Computed values

rhombohedral CuSbTe₂ (R3̄m, rhombohedral); r²SCAN+rVV10; E_hull: 92 meV per atom; cohesion energy: 3.00 eV atom⁻¹; D(EF): 0.33 per eV per atom; bare electronic specific heat coefficient γ: 3.08 mJ/(mol K²); density ρ: 7.27 g/cm3; DFT+SOC formation energy: -0.005 eV atom⁻¹
tetragonal Cs₄BiSbCl₁₂ (I4₁/amd, tetragonal); r²SCAN+rVV10; vibrational contribution to the entropy at 50 K: 157 J/(mol K); vibrational contribution to the entropy at 100 K: 347 J/(mol K); vibrational contribution to the entropy at 200 K: 608 J/(mol K); vibrational contribution to the entropy at 298 K: 776 J/(mol K); vibrational contribution to the entropy at 600 K: 1082 J/(mol K); vibrational contribution to the entropy at 1000 K: 1310 J/(mol K)
Hf2Ir2Co2InGa (P-4m2), P-4m2 order with 33% unlike pairs; PBEsol+DMFT; Sommerfeld parameter γ: 21.088 mJ/(mol K²)
tetragonal strontium iron phosphide (SrFe₂P₂) (I4/mmm, tetragonal); PET-OMAD-S (machine-learned potential); coefficient of linear expansion at 300 K averaged over the three principal axes: 11.12 ppm/K; Grüneisen coefficient at a temperature of 300 K: 1.184; Cp at 300 K: 109.30 J/(mol K); entropy at 298.15 K: 124.25 J/(mol K)
trigonal Nb₂VS₄Te₂ (P3m1, trigonal); PBEsol+DMFT; Sommerfeld parameter γ: 41.562 mJ/(mol K²)
orthorhombic Na₂MgSiO₄ (Pna2₁, orthorhombic); r2SCAN; vibrational contribution to the entropy at 50 K: 9.6 J/(mol K); vibrational contribution to the entropy at 100 K: 36.8 J/(mol K); vibrational contribution to the entropy at 200 K: 96.8 J/(mol K); vibrational contribution to the entropy at 298 K: 148.8 J/(mol K); vibrational contribution to the entropy at 600 K: 263.2 J/(mol K); vibrational contribution to the entropy at 1000 K: 358.4 J/(mol K)
tetragonal strontium iridium nitride (Sr₂IrN₂) (I4/mmm, tetragonal); r2SCAN; E_hull: 0.0 meV per atom; cohesion energy: 4.77 eV atom⁻¹; D(EF): 0.47 per eV per atom; bare electronic specific heat coefficient γ: 5.55 mJ/(mol K²); density ρ: 6.88 g/cm3; DFT+SOC formation energy: -0.717 eV atom⁻¹
TaCo2Al (Fm-3m), +2% biaxial strain in the (110) plane; PBEsol+DMFT; Sommerfeld parameter γ: 21.196 mJ/(mol K²)
hexagonal LaIr₆Ge₃Si (P6̄m2, hexagonal); r2SCAN; E_hull: 0.0 meV per atom; cohesion energy: 6.39 eV atom⁻¹; D(EF): 0.33 per eV per atom; bare electronic specific heat coefficient γ: 8.6 mJ/(mol K²); density ρ: 14.78 g/cm3; DFT+SOC formation energy: -0.640 eV atom⁻¹
triclinic intermetallic Zn₃In₅ (P1̄, triclinic); r2SCAN; E_hull: 65 meV per atom; cohesion energy: 2.00 eV atom⁻¹; D(EF): 0.34 per eV per atom; bare electronic specific heat coefficient γ: 6.48 mJ/(mol K²); density ρ: 7.02 g/cm3
rhombohedral zinc cobalt oxide (ZnCo₃O₇) (R3̄, rhombohedral); r²SCAN+U; vibrational contribution to the entropy at 50 K: 7 J/(mol K); vibrational contribution to the entropy at 100 K: 30 J/(mol K); vibrational contribution to the entropy at 200 K: 94 J/(mol K); vibrational contribution to the entropy at 298 K: 158 J/(mol K); vibrational contribution to the entropy at 600 K: 315 J/(mol K); vibrational contribution to the entropy at 1000 K: 446 J/(mol K)
orthorhombic cesium telluride (Cs₂Te₅) (Cmcm, orthorhombic); r²SCAN+rVV10; vibrational contribution to the entropy at 50 K: 95.9 J/(mol K); vibrational contribution to the entropy at 100 K: 193.2 J/(mol K); vibrational contribution to the entropy at 200 K: 306.6 J/(mol K); vibrational contribution to the entropy at 298 K: 374.5 J/(mol K); vibrational contribution to the entropy at 600 K: 495.6 J/(mol K); vibrational contribution to the entropy at 1000 K: 585.2 J/(mol K)
tetragonal intermetallic La₂MgPd₄Al₃ (P4̄m2, tetragonal); r2SCAN; E_hull: 22 meV per atom; cohesion energy: 4.50 eV atom⁻¹; D(EF): 0.68 per eV per atom; bare electronic specific heat coefficient γ: 16.1 mJ/(mol K²); density ρ: 6.66 g/cm3
orthorhombic nickel copper arsenide (Ni₁₄CuAs) (Amm2, orthorhombic); r2SCAN; E_hull: 55 meV per atom; cohesion energy: 4.49 eV atom⁻¹; D(EF): 1.10 per eV per atom; bare electronic specific heat coefficient γ: 41.6 mJ/(mol K²); density ρ: 9.25 g/cm3
orthorhombic intermetallic Hf₃Ti₂In (Cmmm, orthorhombic); PBEsol+DMFT; Sommerfeld parameter γ: 19.128 mJ/(mol K²)
orthorhombic intermetallic La₃AgIn (Cmcm, orthorhombic); r2SCAN; E_hull: 44 meV per atom; cohesion energy: 3.77 eV atom⁻¹; D(EF): 0.78 per eV per atom; bare electronic specific heat coefficient γ: 9.25 mJ/(mol K²); density ρ: 6.72 g/cm3